DFT results

## Bi2B8O15 (P21)
r²SCAN results
shortest B–O bond length: 1.34 Å
shortest Bi–O bond length: 2.13 Å

## tetragonal Sr2MgMoO6, (101) face, outermost layer half a layer of Mg, subsurface O, from the bulk band edges
HSE results
CBM depth below vacuum: 1.7 eV

## cubic Laves phase LuCo2 (Fd-3m)
r²SCAN results
saturation magnetic polarisation J_s: 0.58 T
degree of spin polarisation at the Fermi energy: -69 %

## CaLaTeSe (R3m)
r2SCAN+rVV10 results
electric field gradient V_zz at Ca: 0.12 ×10²¹ V/m²
EFG asymmetry parameter η at the Ca site: 0.00
absolute value of eQV_zz/h at the calcium nucleus: 0.116 MHz
highest NQR transition frequency for Ca: 0.025 MHz
electric field gradient V_zz at La: -0.83 ×10²¹ V/m²
EFG asymmetry parameter η at the La site: 0.00

## MgCd2Cl6 (C2/m)
DFT-LDA results
harmonic average of the effective mass of holes over crystal directions: 1.785 m0

## monolayer MoSSe (S side down) in contact with ZrSiTe
r2SCAN+rVV10 with HSE06 band edges results
remark: this method failed a lab check: a barrier's change between two contacts, against spectra
electron barrier height: 0.631 eV
hole barrier height: 1.316 eV

## La4GeBi2Se (P2/m)
r2SCAN+rVV10 results
wavelength of the dip in reflectivity: 610 nm
reflectance at the dip: 31 %

## alpha-CaF2, calcium–fluorine divacancy (V_Ca–V_F)
HSE results
remark: the host may rearrange around v_Ca–v_F(+1)
transition level ε(+/0) measured from the VBM: 1.25 eV
transition level ε(+/0) measured down from the CBM: 8.20 eV